Computed values

According to LDA, NbMo$_{4}$Si (Amm2, #38) (uniaxial [001] strain of +1%) has a DOS near E$_{F}$ (about ±0.2 eV) of 0.830 states/eV per atom.

At the r²SCAN+rVV10 level, ZnSnSe$_{3}$ (I$\bar{4}$2d, #122) shows a total magnetic moment per atom of 0.00 μ_B/atom.